* IrIn2 in Fm-3m: r2SCAN unit-cell volume (12 atoms) 256.6 Å³
* Co2Si in Pnma: revTPSS volume of the conventional unit cell (12 atoms) 122.8 Å³
* zinc lead sulfide ZnPbS2 in P4mm: rev-vdW-DF2 unit-cell volume 90.70 Å³, number of atoms in the cell 4, volume per atom 22.68 Å³
* Rh4NiPdZn6 in I4/mmm: MACE-MPA-0 (machine-learned potential) cell volume (24 atoms) 328.6 Å³, volume per atom 13.69 Å³